Computed values

- In₂Al₂PAsSb₂ [Fmm2], under uniaxial strain of +1% in the [100] direction: r2SCAN meta-GGA wavenumber of the lowest-lying optical phonon at the Brillouin zone centre (negative if imaginary) 64.16 1/cm
- A15 V3Ir [Pm-3n], +2.4% biaxial strain in the (111) plane: HSE06 hybrid DFT wavenumber of the lowest-lying optical phonon at the Brillouin zone centre (negative if imaginary) 141.1 1/cm
- AuCs₃Cl₂ [I4/mmm]: HSE06 hybrid DFT wavenumber of the lowest-lying optical phonon at the Brillouin zone centre (negative if imaginary) 20.24 1/cm
- Ru₂WNbTa₂ [Cmmm], P = 20 GPa: HSEsol wavenumber of the lowest-lying optical phonon at the Brillouin zone centre (negative if imaginary) 116.6 1/cm
- PtNiCu₂ [P4/mmm], lattice parameters set to Cu₂NiCo values: r2SCAN meta-GGA wavenumber of the lowest-lying optical phonon at the Brillouin zone centre (negative if imaginary) 148.0 1/cm
- Ca2SbN3 [C2/c]: PET-OMat-S+D3(BJ) (machine-learned potential) wavenumber of the lowest-lying optical phonon at the Brillouin zone centre (negative if imaginary) 126.3 1/cm
- MgLa3Y2 [P4/mmm], -0.75% uniaxial strain along [110]: DFT (PBEsol) wavenumber of the lowest-lying optical phonon at the Brillouin zone centre (negative if imaginary) 50.00 1/cm
- Ag₃CuNi [Cm], P = 4 GPa: EAM (force field) wavenumber of the lowest-lying optical phonon at the Brillouin zone centre (negative if imaginary) 108.1 1/cm